Calculated properties

[HSE06+D3] ZrS2 (P-3m1): volume of the conventional unit cell (Z = 1) = 64.14 Å³
[rVV10] Bi3AsSe6 (R3m): unit cell volume (hexagonal axes) = 852.2 Å³, number of formula units Z = 3, volume per atom = 28.41 Å³